DFT results

Rb2CdI3Cl (Immm)
functional: LDA
remark: doubtful
hole conductivity effective mass (directional harmonic mean): 1.273 m_0

tetragonal CdHfN$_{2}$ (I$\bar{4}$2d), using the ZnHfN$_{2}$ cell parameters
functional: r2SCAN
softest optical mode frequency at q = 0 (negative if unstable): 70.25 cm-1
one-third of the trace of the high-frequency dielectric tensor: 6.300
polarization-averaged long-wavelength refractive index: 2.510
birefringence (n$_{e}$ − n$_{o}$): 0.082

orthorhombic ordered ZnSn$_{0.5}$Si$_{0.5}$N$_{2}$ (Pmn2$_{1}$), C$_\text{N}$ center, Wyckoff 4b, (x, y, z) = (0.22, 0.82, 0.89)
functional: r²SCAN with HSE06 band edges
ZPL (e⁻ capture at q = 0): 1.29 eV
lattice reorganization energy λ (e⁻ capture, initial q = 0): 0.49 eV
mean phonon energy of the q → q − 1 electron-capture transition with q = 0: 63 meV
lower limit of the Huang-Rhys parameter for electron capture at q = 0: 7.9
classical barrier for electron capture by multiphonon emission at a center of charge 0: 0.32 eV
E$_{em}$ (radiative e⁻ capture, initial charge 0): 0.80 eV

monoclinic Ag$_{2}$MgF$_{8}$ (P2$_{1}$/c)
functional: HSE06 with independent particles, at long wavelengths
zero-frequency IPA birefringence from the HSE06 band structure: 0.410
n(0) (HSE06, IPA): 1.71